Simulation summary

Rb2P2SO5 (Imm2), on the lattice of Cs2P2SO5 | HSE06+BSE | Eb^exc of the direct-exciton ground state 2.507 eV | lowest bright exciton energy 4.516 eV | n_BSE(589 nm) 1.639